orthorhombic Eu₂Co₃RuSi₄ [C222, #21], +2% axial strain in the [010] direction by GGA-PBEsol -> maximum first-shell Ru–neighbour separation r_max 2.323 angstrom, strain averaged over the two transverse directions -0.450 %